[SCAN+rVV10] tetragonal ZrPd₅Ga (P4/mmm): conventional cell volume = 110.8 Å³, number of atoms in the cell = 7
[MACE-MPA-0 (machine-learned potential)] orthorhombic ZrPtGe₂ (Pmn2₁): conventional cell volume = 147.6 Å³, number of formula units Z = 2
[DFT (PBEsol)] rhombohedral RbPrTe₂ (R3̄m): conventional cell volume (hexagonal axes) = 457.5 Å³, number of atoms in the cell = 12
[r2SCAN meta-GGA] Li2CaTa2O7 (I4/mmm): conventional cell volume (Z = 2) = 279.8 Å³